Computed values

compound & space group & functional & result \\
\hline
InAl$_2$AsBi$_2$ & Cm & SevenNet-0 (machine-learned potential) & cell volume V 377.5 Å³; number of formula units Z 2; volume per atom 31.46 Å³ \\
Ni$_2$Ir$_3$Si$_{10}$ & I4/mmm & LAK & cell volume (Z = 2) 434.6 Å³ \\
In$_2$Sc$_2$YN$_5$ & Immm & GGA-PBEsol & unit cell volume (20 atoms) 248.2 Å³ \\
Rh$_3$Y & R$\bar{3}$m & r²SCAN & cell volume V (hexagonal axes) 616.0 Å³; number of formula units Z 9; volume per atom 17.11 Å³ \\
CoTi & P$\bar{6}$m2 & MEAM (force field) & cell volume V 26.32 Å³; number of atoms in the cell 2; volume per atom 13.16 Å³ \\
K$_3$Rb$_3$OS$_2$ & Fmm2 & SevenNet-0 (machine-learned potential) & unit-cell volume 1082 Å³; number of atoms in the cell 36 \\
Cu$_3$Li$_4$Ge$_2$C$_6$ & P321 & r²SCAN & cell volume (15 atoms) 193.7 Å³; volume per atom 12.91 Å³ \\
Zr$_3$Bi$_4$O$_{12}$ & I4/mmm & MACE-MPA-0+D3(BJ) (machine-learned potential) & cell volume 553.6 Å³; number of formula units Z 2 \\
SnCuPTe & R3m & MS-PBEl & unit-cell volume (hexagonal axes) 309.7 Å³; number of formula units Z 3; volume per atom 25.81 Å³ \\
ordered Hf$_{0.5}$Ti$_{1.5}$Cu & P4mm & r²SCAN & volume of the conventional unit cell (6 atoms) 96.12 Å³ \\
Li2PbF6 & P-31m & sX-LDA & conventional cell volume 91.57 Å³; number of atoms in the cell 9 \\
Th$_2$AsTe$_2$ & P$\bar{3}$m1 & r2SCAN+rVV10 & conventional cell volume (5 atoms) 171.1 Å³ \\
Mo$_4$VSi$_3$ & I4/mcm & SevenNet-l3i5 (machine-learned potential) & unit cell volume (Z = 4) 452.5 Å³; volume per atom 14.14 Å³ \\
Ba$_2$TeI$_2$ & R$\bar{3}$m & rVV10 & unit cell volume (hexagonal axes, Z = 3) 714.3 Å³ \\
In$_2$RbCsI$_4$ & C2 & DFT-LDA & cell volume V 696.8 Å³; number of formula units Z 2 \\
PtTiSi$_2$ & Pmmm & GGA-PBEsol & unit cell volume (Z = 1) 55.72 Å³ \\
In2B2PAs3 & Cm & r²SCAN & volume of the unit cell 315.2 Å³; number of formula units Z 2 \\
Ce$_2$BaO$_4$ & Cmcm & r²SCAN & conventional cell volume 494.8 Å³; number of formula units Z 4 \\
RbYMgTe3 & P21/m & r2SCAN+rVV10 & unit cell volume (Z = 2) 441.1 Å³ \\
BiMnMg & F$\bar{4}$3m & r²SCAN & cell volume 295.7 Å³; number of formula units Z 4; volume per atom 24.64 Å³ \\
Zr3Mo & Immm & EAM (force field) & volume of the conventional unit cell 165.7 Å³; number of atoms in the cell 8 \\
defect chalcopyrite CdGa2Se4 & I-4 & r2SCAN+rVV10 & unit cell volume 357.0 Å³; number of formula units Z 2; volume per atom 25.50 Å³ \\
AlZnPS & Pmm2 & r2SCAN+rVV10 & unit cell volume (Z = 1) 79.36 Å³ \\
carbon diselenide & Pnma & r2SCAN+D3(BJ) & volume of the conventional unit cell (Z = 4) 350.8 Å³ \\